## CoCu2Pb2O2S2 (I4/mmm)
r²SCAN results
remark: doubtful: the cells may be in different spin or electronic states, so their differences needn't come from the stated change; another spin order may be lower
net moment per formula unit: 1.84 μB

## Ti4N5 (C2/m)
r²SCAN results
net magnetic moment: 0.00 μB/formula unit